Calculated properties

When TiPtNiZn (space group I-4m2) is calculated with vdW-DF, the volume of the conventional unit cell (8 atoms) is 115.8 Å³ and the volume per atom is 14.48 Å³.